First-principles data

According to GFN1-xTB (tight binding), cubic C3 N1 Ti4 (No. 221) has a unit-cell volume of 77.28 Å³, a number of formula units Z of 1 and a volume per atom of 9.660 Å³.
At the r2SCAN level, TiSn3O8 (C222) shows a unit-cell volume of 316.3 Å³, a number of formula units Z of 2 and a volume per atom of 13.18 Å³.
At the LDA level, δ-AuSn shows a unit-cell volume of 87.61 Å³ and a number of atoms in the cell of 4.
According to PBEsol, monoclinic Al2 Co1 Ni1 (No. 8) has a unit-cell volume (Z = 2) of 94.06 Å³.
At the r2SCAN+U level, tetragonal Cr2 Fe1 O6 (No. 136) shows a unit-cell volume of 175.1 Å³ and a number of formula units Z of 2.
According to SevenNet-l3i5 (machine-learned potential), LuInH4F2 (I4/mmm) has a unit-cell volume of 279.9 Å³ and a number of formula units Z of 2.
At the HSE06+D3 level, cubic tetrafluorosilane (SiF4) (No. 217) (remark: doubtful: two programs disagree under rev-vdW-DF2) shows a unit-cell volume (10 atoms) of 159.7 Å³.
At the MACE-MPA-0 (machine-learned potential) level, Co2C (Pnnm) shows a unit-cell volume (Z = 2) of 54.90 Å³.